DFT results

DFT-r2SCAN gives Eu2Y2Se5 (I4/mmm) a ρ of 5.89 g cm⁻³, an energy above the convex hull of competing phases of 198 meV per atom, an atomisation energy per atom of 4.88 eV per atom and a Fermi-level density of states of 0.57 per eV per atom.